DFT results

r²SCAN run on CaGdNi2Al4 [Amm2] finished: Ca 3d partial density of states at the Fermi level per eV per Ca atom = 0.35, Gd 5d partial density of states at the Fermi level per eV per Gd atom = 0.82, Gd 4f partial density of states at the Fermi level per eV per Gd atom = 0.028, Ni 3d partial density of states at the Fermi level per eV per Ni atom = 0.33, Al 3p partial density of states at the Fermi level per eV per Al atom = 0.38
r²SCAN run on HfAg9 [C2/m] finished: Hf 5d partial density of states at the Fermi level per eV per Hf atom = 1.37, Ag 4d partial density of states at the Fermi level per eV per Ag atom = 0.051
r²SCAN run on Mg4NiBi2 [I4/mcm] finished: Ni 3d partial density of states at the Fermi level per eV per Ni atom = 0.37, Bi 6s partial density of states at the Fermi level per eV per Bi atom = 0.012, Bi 6p partial density of states at the Fermi level per eV per Bi atom = 0.90
r²SCAN run on Sc6Rh5Al [Immm] finished: Sc 3d partial density of states at the Fermi level per eV per Sc atom = 0.27, Rh 4d partial density of states at the Fermi level per eV per Rh atom = 0.32, Al 3p partial density of states at the Fermi level per eV per Al atom = 0.39
r²SCAN run on Fe5Ge2 [C2/m] finished: Fe 3d partial density of states at the Fermi level per eV per Fe atom = 0.55, Ge 4s partial density of states at the Fermi level per eV per Ge atom = 0.059, Ge 4p partial density of states at the Fermi level per eV per Ge atom = 0.23
r²SCAN run on Ta4VMo [P4/mmm] finished: Ta 5d partial density of states at the Fermi level per eV per Ta atom = 0.80, V 3d partial density of states at the Fermi level per eV per V atom = 1.28, Mo 4d partial density of states at the Fermi level per eV per Mo atom = 0.75
r²SCAN run on CeCuGe [P6_3/mmc] finished: Ce 5d partial density of states at the Fermi level per eV per Ce atom = 0.34, Ce 4f partial density of states at the Fermi level per eV per Ce atom = 0.35, Cu 3d partial density of states at the Fermi level per eV per Cu atom = 0.048, Ge 4s partial density of states at the Fermi level per eV per Ge atom = 0.003, Ge 4p partial density of states at the Fermi level per eV per Ge atom = 0.090
r²SCAN run on Ru2AlGe [Fm-3m] finished: Ru 4d partial density of states at the Fermi level per eV per Ru atom = 0.73, Al 3p partial density of states at the Fermi level per eV per Al atom = 0.10, Ge 4s partial density of states at the Fermi level per eV per Ge atom = 0.052, Ge 4p partial density of states at the Fermi level per eV per Ge atom = 0.10